[r2SCAN with spin–orbit coupling] orthorhombic AsBiCa₂O₆ (Cmc2₁, no. 36), hole transport (remark: The holes are so heavy that they may hop rather than move in bands, which the calculation assumes): thermopower at 300 K for a doping level of 1e+18 cm⁻³ = 743 μV K⁻¹, thermopower at 300 K for a doping level of 1e+19 cm⁻³ = 545 μV K⁻¹, thermopower at 300 K for a doping level of 1e+20 cm⁻³ = 347 μV K⁻¹, thermopower at 300 K for a doping level of 1e+21 cm⁻³ = 156 μV K⁻¹
[r2SCAN] orthorhombic FeN₃Sr₃ (Cmcm, no. 63) (remark: Some of its fitted couplings may be false, so none of these values can be relied on): average iron spin moment with its induced spin polarisation included = 3 μ_B
[r2SCAN+rVV10] cubic TiN(100)/orthorhombic NaMgF₃(001) junction (remark: this method failed a lab check: work of separation): work of interfacial separation = 0.941 J m⁻²
[r2SCAN] Rb2LiBi (Cmcm), +1% biaxial strain in the (001) plane: lowest q = 0 optical phonon frequency ν_opt (minus sign if imaginary) = 39.98 cm^-1
[r2SCAN+SOC] cubic AlMoTiW (F4̄3m, no. 216): computed energy band gap = 0.00 eV
[r2SCAN] cubic CrMo (Pm3̄m, no. 221): unscreened free-carrier plasma energy ħω_p = 6.50 eV, first (lowest) plasmon energy = 10.98 eV, solar absorptance at zero transmittance = 37 %, luminous transmittance of a 10 nm thick film = 12 %, mean imaginary dielectric constant ε₂ due to interband transitions at wavelengths of 800 to 2500 nm = 30
[r2SCAN] hexagonal InN₂Ti₄Zn (P6̄m2, no. 187): cell parameter a = 3.044 Å, c lattice constant = 13.62 Å, crystal density = 6.076 g/cm³, mean distance to the closest neighbouring atom = 2.282 Å
[HSE06 with spin–orbit coupling] NaY(PO4)F (C2/m), electrons: thermopower at 900 K for a doping level of 1e+18 cm⁻³ = -556 μV K⁻¹, thermopower at 900 K for a doping level of 1e+19 cm⁻³ = -359 μV K⁻¹, thermopower at 900 K for a doping level of 1e+20 cm⁻³ = -176 μV K⁻¹
[r2SCAN shifted to the HSE06 gap] CuZnPu2O8 (Cmmm): refractive index extrapolated to infinite wavelength = 2.61, high-frequency dielectric constant = 6.79, refractive index at 589 nm = 3.03, long-wavelength refractive-index anisotropy = 0.681, double refraction for 589 nm light = 1.258, E_onset (direct absorption, α = 1/μm) = 2.32 eV
[r2SCAN] monoclinic Cu₂GeNiS₄ (C2, no. 5): m*_DOS (electrons) = 3.3 m₀, effective density of states at the conduction band edge at 300 K = 1.5e+20 per cm³, energy offset of the next same-spin conduction band = 0.01 eV, hole eff. mass = 1.6 m₀, valence-band density-of-states effective mass = 2.0 m₀, Nv at 300 K = 7.1e+19 per cm³
[r2SCAN+rVV10 with HSE06 band edges] 1L-CdI₂/1L-GaS: conduction band lineup (CdI₂ measured from GaS) = -0.026 eV
[r2SCAN] Mg2Rh5GeP2 (P4/mbm): E_form = -0.71 eV per atom